DFT results

Within CHGNet 0.3.0 (machine-learned potential), Fe₂AsO (Imma, no. 74) is found to have a unit cell volume (Z = 4) of 256.6 Å³. CeAcF₆ (P2₁/m, no. 11) was studied in DFT (PBEsol), where its unit cell volume equals 232.2 Å³ and its number of formula units Z equals 2. Within r2SCAN meta-GGA, Sr8In2Al (Immm) is found to have a volume of the conventional unit cell of 876.3 Å³ and a number of formula units Z of 2. Within r2SCAN meta-GGA, Zn₄O₃S (I4̄2m, no. 121) is found to have a unit cell volume (Z = 2) of 215.5 Å³ and a volume per atom of 13.47 Å³.